Crystal  Space group  Functional  Onset of direct absorption at 1 per μm [eV]  Computed onset above band gap [eV]  Onset of direct absorption at 10 per μm [eV]  Direct absorption at 589 nm [per μm]  Efficiency of an ideal solar cell 0.5 μm thick by direct absorption [%]
VBaNaF<sub>6</sub>  P312  r2SCAN+U shifted to the HSE06 gap  7.38  3.66  7.65  0.00  0.0
K3CeAc2Se6  C2/m  r2SCAN+rVV10 shifted to the HSE06 gap  4.99  1.83  5.31  0.00  0.6
AsBr5Cs2  I4mm, tetragonal  r2SCAN+rVV10 shifted to the HSE06 gap  3.59  0.26  3.63  0.00  0.8
AuBiSr<sub>2</sub>O<sub>6</sub>  C2/m  r2SCAN shifted to the HSE06 gap  3.43  0.48  3.94  0.00  1.8